compound	space group	system	functional	remark	result
V$_2$SrO$_5$	Pmmn	-	the RPA on the spins' coupling (on r2SCAN+U's orbitals)	-	RPA energy gain of ferromagnetic over antiparallel alignment -16 meV per magnetic atom; superexchange interaction via one bridging anion in the random-phase approximation -15.8 meV
Pt$_3$Ta	Pmmn	(001) surface plane	r2SCAN+rVV10	-	vacuum work function 5.3 eV
Ru6AlSi5	Immm	-	r²SCAN	-	volume-specific absorption cross-section σ$_{abs}$/V of a small sphere in H₂O (400–700 nm) 9.6 μm²/μm³; volume-specific absorption cross-section σ$_{abs}$/V of a small sphere in H₂O (700–1350 nm) 12 μm²/μm³
TaN on AlGaN2(0001)	-	-	r2SCAN with HSE06 band edges	this method failed its lab check	n-type Schottky barrier height 1.45 eV; p-type Schottky barrier height 2.74 eV
ordered CdSe$_{0.6}$Te$_{0.4}$	R3m	under uniaxial strain of -1.5% in the [0001] direction	HSE	-	strain averaged over the two transverse directions 0.441 %
Zn$_2$HfGe	P4/mmm	-	r²SCAN	-	atomic volume 16 Å3/atom
Mg3ZnN	Pm-3m	-	r²SCAN	-	density 3.30 g/cm^3; formation energy ΔE$_{cp}$ relative to the most competing phases 132 meV per atom; energy of cohesion 2.66 eV atom⁻¹; electronic density of states at the Fermi level N(E$_F$) 0.32 per eV per atom
Ir$_2$GdB$_2$	Fddd	-	r²SCAN	-	electric field gradient V$_{zz}$ at Gd 17.4 ×10²¹ V/m²; asymmetry parameter η of the Gd EFG tensor 0.07; absolute value of the nuclear quadrupole coupling constant of gadolinium 535 MHz; highest ν$_{NQR}$(Gd) 268 MHz; electric field gradient V$_{zz}$ at B 1.35 ×10²¹ V/m²; asymmetry parameter η of the B EFG tensor 0.95
Au$_5$Sn/indium arsenide (110) metal-semiconductor junction	-	-	r2SCAN with HSE06 band edges	this method failed its lab check	n-type Schottky barrier height -0.25 eV; p-type Schottky barrier height 0.50 eV
VF$_4$ (vanadium tetrafluoride)	Pmna	-	Boltzmann equation in r2SCAN+U+rVV10	-	wave-like tunneling fraction of the lattice thermal conductivity at 300 K from the Boltzmann transport equation with r2SCAN+U 10.15 %; vdW-corrected r2SCAN+U average fractional phonon linewidth at 300 K 4.1 %
tetragonal LuNi₄As₂	#136	(221) facet, spin polarization neglected	r²SCAN	-	E$_{surf}$ 1.5 J/m2
Ru$_8$Pt	I4/mmm	in the unit cell of PtNi$_8$	GAM	-	average DOS within approximately ±0.2 eV of the Fermi level 0.833 states/eV per atom